formula & symmetry & system & theory & remark & surface energy per unit area [J m-2] \\
\hline
Mn-Nb-Al compound Mn₂NbAl & No. 225 & (111) surface plane & r2SCAN & - & 2.17 \\
InB₂P₂As(112̄0) slab & No. 156 & t_film = 3.5 Å & HSE06 & doubtful: it includes the strain energy of another functional's geometry & 0.36 \\
Sc₅As₂Se(100) slab & No. 62 & terminated by a half layer of Sc, with Se, 2 Sc, 2 As, Sc, Sc, Sc, Sc, 2 As, 2 Sc, Se, 2 Sc and Se beneath & r2SCAN & - & 1.18 \\
tantalum niobium carbide TaNb₃C₄ & No. 221 & (100) surface plane & r2SCAN & - & 1.54 \\
ScS & P63/mmc & (20-21) surface & r2SCAN & - & 0.93 \\
titanium niobium silicide TiNbSi & No. 189 & (101̄0) surface plane, t_film = 11.7 Å & PET-MAD-S 1.6 (machine-learned potential) & - & 2.59 \\
Nb₄AlSiC₂(112̄0) slab & No. 187 & t_film = 6.3 Å & MACE-MPA-0 (machine-learned potential) & - & 2.27 \\
titanium copper antimonide Ti₅CuSb₃ & No. 193 & (101̄0) surface plane & r2SCAN & - & 1.24 \\
sodium tungsten sulfide Na₂WS₄ & No. 227 & (311) surface plane & r2SCAN & - & 0.29 \\
ZnGa₄As₄S(112̄6) slab & No. 160 & - & r2SCAN & may be polar & 0.91 \\
Mn4Ni2Cu2N & I4/mmm & (101) surface & r2SCAN & perhaps lowered by a distortion & 1.74 \\
cobalt zinc nitride Co₃ZnN & No. 221 & (100) surface plane & r2SCAN & - & 1.82 \\
CdSn3Te4 & P4/mmm & (110) surface, 12.4 Å film & MACE-MPA-0 (machine-learned potential) & - & 0.13 \\
Mg-Pd-Cu compound Mg₃PdCu & No. 63 & (100) surface plane, t_film = 6.7 Å & PBEsol & - & 1.07 \\
BeSnAsP(201̄) slab & No. 9 & - & r2SCAN & - & 0.91 \\
titanium aluminum oxide Ti₃Al₂O & No. 213 & (310) surface plane & r2SCAN & - & 2.05 \\
CuGaTeS(102) slab & No. 24 & - & r2SCAN & - & 0.38 \\
K₃LiP₂O₇(001) slab & No. 20 & terminated by a half layer of K, with O beneath & r2SCAN & - & 0.40 \\
ScC & Pnma & (111) surface & r2SCAN & - & 1.80 \\
iron silicide FeSi₂ & No. 123 & (100) surface plane, terminated by a half layer of Si, with Fe beneath & r2SCAN & - & 1.94 \\
strontium erbium ruthenium oxide Sr₂ErRuO₆ & No. 14 & (113̄) surface plane & r2SCAN & perhaps lowered by a distortion & 1.32 \\
Mn-Al compound Mn₂Al₁₃ & No. 2 & (011) surface plane, Al-terminated, with 2 Al beneath & r2SCAN & - & 1.26 \\
chromium silicide CrSi & No. 198 & (201) surface plane & r2SCAN & - & 1.90 \\
Fe-Ni-Rh compound FeNi₂Rh & No. 123 & (111) surface plane, FeNi₂Rh-terminated, with FeNi₂Rh beneath & r2SCAN & - & 2.18 \\